First-principles data

compound & space group & theory & result \\
\hline
Cl6 Pb1 Sn1 Tl2 & P2$_1$/c, monoclinic & r²SCAN+rVV10 & mean atoms-in-molecules (AIM) charge on Tl 0.76 e; mean atoms-in-molecules (AIM) charge on Pb 1.32 e; mean atoms-in-molecules (AIM) charge on Sn 1.36 e; mean atoms-in-molecules (AIM) charge on Cl -0.70 e \\
Cs2 O6 Pt1 Te1 & P-3m1, trigonal & r²SCAN & first moment of the normalized cesium partial phonon density of states 54 cm⁻¹; first moment of the normalized platinum partial phonon density of states 190 cm⁻¹; first moment of the normalized tellurium partial phonon density of states 241 cm⁻¹; first moment of the normalized oxygen partial phonon density of states 449 cm⁻¹ \\
HfTiNbIn & P4mm & r²SCAN & lowest zone-centre optic mode frequency (negative when imaginary) 115.9 cm⁻¹ \\
Al3 Cu1 La1 & I-4m2, tetragonal & r²SCAN & electron occupation of the 3p subshell per aluminum atom 2.3; band center ε_3p − E$_F$ of occupied Al states -2.83 eV \\